Q: What does MACE-MPA-0 (machine-learned potential) give for PdPtPTe3 [C2/m]?
A: The volume of the conventional unit cell (24 atoms) is 586.1 Å³.

Task: estimate the DFT (r2SCAN) result for LiLuO2 [Pbca].
Answer: volume of the conventional unit cell (Z = 8) 370.9 Å³

Task: estimate the r2SCAN+rVV10 result for LaPdSb3 [Pbcm].
Answer: volume of the conventional unit cell (Z = 8) 1041 Å³ and volume per atom 26.03 Å³

Task: estimate the DFT-PBE result for NaCrVF6 [P42nm].
Answer: volume of the conventional unit cell 227.7 Å³ and number of atoms in the cell 18

Task: estimate the DFT (r2SCAN) result for CuZr2MoN4 [C2].
Answer: volume of the conventional unit cell 1582 Å³, number of formula units Z 16 and volume per atom 12.36 Å³

Task: estimate the DFT-PBEsol result for RuNi [R-3m].
Answer: volume of the conventional unit cell (hexagonal axes) 72.19 Å³, number of formula units Z 3 and volume per atom 12.03 Å³

Task: estimate the DFT (LDA) result for ScPb2SbO6 [Imm2].
Answer: volume of the conventional unit cell 265.0 Å³ and number of formula units Z 2

Task: estimate the DFT (r2SCAN) result for Co21Ga2B6 [Fm-3m].
Answer: volume of the conventional unit cell 1123 Å³ and number of atoms in the cell 116

Task: estimate the PET-OMAD-S (machine-learned potential) result for hexagonal diamond Si [P63/mmc].
Answer: volume of the conventional unit cell 80.12 Å³ and number of atoms in the cell 4

Q: What does vdW-DF-cx give for CaAl4O7 [C2/c]?
A: The volume of the conventional unit cell (Z = 4) is 601.0 Å³.

Task: estimate the DFT (r2SCAN) result for Li4GeSi [R3m].
Answer: volume of the conventional unit cell (hexagonal axes) 306.4 Å³ and number of atoms in the cell 18

Q: What does revTPSS give for Ti2SnO6 [P-31m]?
A: The volume of the conventional unit cell is 99.10 Å³ and the number of formula units Z is 1.